Calculated properties

formula; space group; system; method; result
Ti4Ir2Pd3; C2/m; -; DFT (r2SCAN); magnetization M 0.16 μB per atom
Be2K4Cs2O5; #12; -; DFT (r2SCAN); volume 18.4 Å³ per atom
AuPtScY; #99; -; DFT (r2SCAN); "G 35.0 GPa; Young's modulus of elasticity 95.4 GPa; Poisson's ratio σ 0.36; D_calc 10.8 g/cc; bulk modulus (K) 117 GPa; AU 0.04"
SrVMoO6; P1; at 600 K; r2SCAN+U; "third-order anharmonic force in classically sampled thermal configurations as a percent of the harmonic force 23; four-phonon scattering as a percentage of all scattering of heat-carrying phonons 13; percent of lattice heat conduction due to interband phonon tunneling 32"
Co4MnCr; #12; -; DFT (r2SCAN); volume 11.7 Å³ per atom
ZnUSbO6; P-31c; -; r2SCAN+U; magnetization M 0.00 μB per atom
LuSeBr; #59; -; r2SCAN+rVV10; "number of 5d electrons per lutetium atom in filled states 1.8; number of 4f electrons per lutetium atom in filled states 14; normalized first moment of the occupied Lu 4f projected density of states about the VBM -4.19 eV; number of 4p electrons per selenium atom in filled states 4.7; normalized first moment of the occupied Se 4p projected density of states about the VBM -1.81 eV; number of 4p electrons per bromine atom in filled states 5.3"
GaPt6Rh; #69; -; DFT (r2SCAN); "Rh-site Vzz -2.56 ×10²¹ V/m²; Ga-site Vzz 1.27 ×10²¹ V/m²; quadrupole asymmetry parameter for gallium 0.42; Ga quadrupolar coupling magnitude 5.24 MHz; Ga NQR frequency ν_NQR (highest line) 2.69 MHz"
AgIn3Sb2Te2; P-4m2; -; Boltzmann equation in r2SCAN+rVV10; "proportion of κ_lat due to interband phonon tunnelling at 300 K (r2SCAN with vdW interactions) 2.98 %; r2SCAN+vdW average phonon linewidth-to-frequency ratio at 300 K 2.7 %"
Cu4Nb5Si4; #87; -; DFT (r2SCAN); bulk resistivity at room temperature 36.0 μΩ·cm
holmium ferrite; #62; -; Boltzmann equation in r2SCAN; "relative coherence contribution to the lattice thermal conductivity at 300 K (BTE, r2SCAN) 10.51 %; average relative linewidth ⟨Γ/ω⟩ at 300 K from the r2SCAN phonon Boltzmann equation 2.81 %"
MnFeSi2; P21; (10-2) surface; DFT (r2SCAN); WF 4.45 eV